DFT results

RhLaSrO4 in I4mm by r2SCAN meta-GGA => C11 327 GPa, C12 45.4 GPa, C13 92.6 GPa, C33 301 GPa, C44 55.8 GPa, C66 32.9 GPa